{"compound": "Ni2ZrSn", "space_group": "Fm-3m", "method": "r2SCAN", "net magnetic moment [μB/formula unit]": 0.00}